Task: estimate the r²SCAN result for VNi2Ru (space group No. 119).
Answer: colour CIELAB (L*) 85, colour CIELAB (a*) -1, colour CIELAB (b*) -2 and colour CIELAB (C*) 2